First-principles data

Be (No. 194) by r2SCAN => unit cell volume 15.82 Å³, number of atoms in the cell 2, volume per atom 7.912 Å³
(NO)(BF4) (No. 5) by rev-vdW-DF2 => unit cell volume 203.8 Å³, number of formula units Z 2
Cu2MgS2 (No. 92) by r2SCAN => unit cell volume (20 atoms) 409.6 Å³
Mn12Fe17 (No. 217) by r2SCAN => unit cell volume (58 atoms) 718.0 Å³
CdPbS2 (No. 123) by MACE-MPA-0 (machine-learned potential) => unit cell volume (4 atoms) 96.24 Å³, volume per atom 24.06 Å³
Na2WO4 (No. 121) by HSE06 => unit cell volume (14 atoms) 269.2 Å³, volume per atom 19.23 Å³
Pb6SSe4Te (No. 156) by rSCAN => unit cell volume (12 atoms) 357.1 Å³
ZnTa2O6 (C2) by PBEsol => unit cell volume 223.0 Å³, number of formula units Z 2
CuGaBr4 (No. 82) by PBE => unit cell volume 402.0 Å³, number of atoms in the cell 12
NO2Cl (No. 4) by optB86b-vdW => unit cell volume 143.4 Å³, number of atoms in the cell 8
Ca3Cu7Mg2 (No. 166) by PBEsol => unit cell volume (hexagonal axes) 617.9 Å³, number of formula units Z 3
NiCu5 (R-3m) by MACE-MPA-0 (machine-learned potential) => unit cell volume (hexagonal axes, 18 atoms) 258.0 Å³, volume per atom 14.33 Å³
SiP3 (No. 229) by PBEsol => unit cell volume 116.6 Å³, number of formula units Z 2
Mg4AgPb3 (No. 123) by r2SCAN => unit cell volume (Z = 1) 189.2 Å³
TiNiIrSn (No. 119) by PBEsol => unit cell volume 118.8 Å³, number of atoms in the cell 8
Sr4CoFeN4 (No. 123) by r2SCAN => unit cell volume (10 atoms) 184.9 Å³